DFT results

Compound; Space group; Case; Functional; Remark; Result
C4 Hf1 Si3; R3m; -; r2SCAN meta-GGA; -; calculated band gap Eg 1.51 eV
Ag1 F6 Ru1; R-3; -; HLE17; doubtful; conduction-band effective mass 5.23 m0
Bi1 O5 P1 V1; P-1; at 300 K; r2SCAN+U; -; "median phonon mean free path for heat conduction 61 nm; thermal-conductivity-weighted median phonon group velocity 2.5 km s⁻¹; median heat-carrier lifetime 23 ps"
Ni1 Se4 W1; P2/c; -0.75% uniaxial strain along [100]; HISS; -; average DOS within approximately ±0.4 eV of the Fermi level 0.461 states/eV per atom
Fe1 Li1 Pt6; Fm-3m; -; r2SCAN meta-GGA; -; "CIELAB lightness L* 87; CIELAB red-green coordinate a* -1; color parameter b* 2; C*ab 2"
Ag1 Al1 Mg2 O4; I-42m; -; r2SCAN+rVV10; -; enthalpy of formation -2.48 eV/atom
F6 Mg1 Na1 Rb2; Fm-3m; -; r2SCAN meta-GGA; -; local magnetic moment on F 0.16 Bohr magnetons
CsAgBr2; R-3m; -; PET-OMat-S (machine-learned potential); -; lowest zone-center optical phonon frequency (negative if imaginary) 36.07 cm⁻¹
Au5 Bi1 Ge1; P4/mmm; -; r2SCAN meta-GGA; -; "Au 5d projected DOS at the Fermi level (states/eV per Au atom) 0.13; Ge 4s projected DOS at the Fermi level (states/eV per Ge atom) 0.090; Ge 4p projected DOS at the Fermi level (states/eV per Ge atom) 0.66; Bi 6s projected DOS at the Fermi level (states/eV per Bi atom) 0.024; Bi 6p projected DOS at the Fermi level (states/eV per Bi atom) 0.77"
Mg1 Pt3 Sn5; C2/c; -; r2SCAN meta-GGA; -; cell volume per atom 21.9 Å3/atom
(N2H6)(C2O2N8); P-1; -; r2SCAN+rVV10; -; "stiffness matrix element C11 67.0 GPa; stiffness matrix element C12 29.3 GPa; stiffness matrix element C13 13.5 GPa; stiffness matrix element C22 34.9 GPa; stiffness matrix element C23 2.1 GPa; stiffness matrix element C33 66.5 GPa"
GeVTe3; R-3; -; r2SCAN+rVV10; -; calculated Eg (with SOC) 0.00 eV
Y2Ag2Te3Se; Cm; at 300 K; r2SCAN+rVV10; -; "frequency at which the normalised accumulated lattice thermal conductivity reaches 50% 23 cm⁻¹; frequency at which the normalised accumulated lattice thermal conductivity reaches 90% 134 cm⁻¹"
Al4 Co1 Pt2; P2/m; -; r2SCAN meta-GGA; -; "average DOS within approximately ±0.4 eV of the Fermi level 0.195 states/eV per atom; ΔE_mix vs. R-3m Pt3Al4 and R-3m Co3Al4 -10.28 meV per atom"
Fe1 La4 Mg1; Immm; -; r2SCAN meta-GGA; -; net spin moment 0.13 μ_B/atom
Co3 Fe2 Ni2; C2/m; -; r2SCAN + spin-orbit coupling; -; "orbital magnetic moment of nickel with spins along [1 0 −0.38] 0.047 Bohr magnetons; Ni orbital magnetic moment (spin quantization axis along b) 0.044 Bohr magnetons"